Calculated properties

Q: What does r2SCAN meta-GGA give for Cu₇SrF₁₂ [Im3̄]?
A: The net moment is 0.15 μB/atom.

Q: What does r²SCAN+U give for Cr₂TeO₆ [P4₂/mnm]?
A: The net moment is 0.00 μB/atom.

Q: What does optB88-vdW give for Ni₂Cu₃Ru [P3m1]?
A: The net moment is 0.16 μB/atom.

Task: estimate the GGA-PBEsol result for MnAl (manganese aluminum) [Pm3̄m].
Answer: net moment 0.92 μB/atom

Q: What does r2SCAN meta-GGA give for CaCu2Si [Pnma]?
A: The net moment is 0.00 μB/atom.

Task: estimate the r2SCAN meta-GGA result for IrEuLiH₆ [F4̄3m].
Answer: net moment 0.78 μB/atom

Task: estimate the r2SCAN meta-GGA result for ReCoCu2AuGe [P21/m] (remark: the magnetic order is undecided).
Answer: net moment 0.30 μB/atom

Task: estimate the r2SCAN meta-GGA result for CuPt₆Fe₅ [Cmmm].
Answer: net moment 1.57 μB/atom

Task: estimate the r2SCAN meta-GGA result for Cr₃Ba₆O₁₄ [P3].
Answer: net moment 0.09 μB/atom

Q: What does r2SCAN meta-GGA give for CuNb₅B₃ [C2/m]?
A: The net moment is 0.00 μB/atom.

Q: What does r²SCANh give for TiPoO₄ [P2₁]?
A: The net moment is 0.00 μB/atom.

Q: What does r2SCAN meta-GGA give for SnV₆Sb [Amm2]?
A: The net moment is 0.03 μB/atom.

Task: estimate the r2SCAN meta-GGA result for Al₄Be₁₆Rh₃Ru [P4̄3m].
Answer: net moment 0.00 μB/atom

Task: estimate the r²SCAN+U result for RuCrO₄ [I4₁md].
Answer: net moment 0.00 μB/atom

Q: What does r²SCAN+rVV10 give for Hf4In2C3Bi2 [P-3m1]?
A: The net moment is 0.00 μB/atom.

Q: What does HSE06 hybrid DFT give for NiPt₂Co [P2/m] ((001) plane strained biaxially by +2.4%)?
A: The net moment is 0.88 μB/atom.

Task: estimate the r2SCAN meta-GGA result for RuFeLu₂C₂ [Pmmm].
Answer: net moment 0.00 μB/atom

Q: What does GGA-PBEsol give for GaNi₉Sc₂ [P4/mmm] ((001) plane strained biaxially by +1.2%)?
A: The net moment is 0.11 μB/atom.

Q: What does r2SCAN meta-GGA give for Ca2NiRh3Ge4 [P-4m2]?
A: The net moment is 0.00 μB/atom.

Q: What does r²SCAN+rVV10 give for Ta3SiBi2 [C2/m]?
A: The net moment is 0.00 μB/atom.

Q: What does r2SCAN meta-GGA give for Sn₂CaP₂ [P3̄m1]?
A: The net moment is 0.00 μB/atom.

Q: What does r2SCAN meta-GGA give for HfZn₃O₅ [Pca2₁]?
A: The net moment is 0.00 μB/atom.

Q: What does DFT-LDA give for Na2MnGe2Se6 [I4/mcm] (remark: in its own antiferromagnetic order)?
A: The net moment is 0.00 μB/atom.

Task: estimate the r2SCAN meta-GGA result for V2Co2Zn [P4/mbm].
Answer: net moment 0.00 μB/atom